First-principles data

Ti₄RuAu (P4/mmm, no. 123) / MACE-MPA-0 (machine-learned potential) / cell volume (6 atoms) 97.26 Å³
TaNb₃Co₂Si₄ (Cm, no. 8) / HSE06 hybrid DFT / cell volume (20 atoms) 276.4 Å³ / volume per atom 13.82 Å³
Li₃PaPu₂S₆ (C2/m, no. 12) / r2SCAN meta-GGA / cell volume 516.5 Å³ / number of atoms in the cell 24 / volume per atom 21.52 Å³
potassium blue bronze (K₃Mo₁₀O₃₀) / LAK / cell volume (Z = 2) 1222 Å³ / volume per atom 14.21 Å³
CdVO₃ (Cmcm, no. 63) / r2SCAN meta-GGA / cell volume (20 atoms) 323.0 Å³
YRhIn₂ (Cmcm, no. 63) / HSE06 hybrid DFT / cell volume (16 atoms) 345.9 Å³
2H-SnS2 (P-3m1) / PET-MAD-S 1.6+D3(BJ) (machine-learned potential) / cell volume 68.67 Å³ / number of formula units Z 1
SrSO₃ (P2₁/m, no. 11) / DFT (PBE) / cell volume 147.8 Å³ / number of formula units Z 2